First-principles data

Ca2Rh4GaGe3 [P-4m2] was studied in r2SCAN meta-GGA, where its imaginary dielectric function ε2 (interband only) at 3 eV equals 8.6 and its imaginary dielectric function ε2 (interband only) at 5 eV equals 5.4.
Within HSE06 hybrid DFT, the antimony–vacancy pair moving on the silicon sublattice in 3C-SiC (+1 charge state, unpaired electrons: 2) (remark: this method missed its lab check) is found to have an energy barrier for migration in three dimensions of 6.45 eV.
Within HSE06 hybrid DFT, an Ag2Cu2TeO6(001) slab [C2/m] (top layer half a layer of Ag, then 2 O, from the bulk band edges) is found to have a surface ionization energy of 4.8 eV.
Within DFT (PBEsol), Mg2CdHgS2Se2 [Pmm2] (+1.5% biaxial strain in the (010) plane) is found to have a lowest optical phonon frequency at Γ (imaginary shown as negative) of 30.02 1/cm.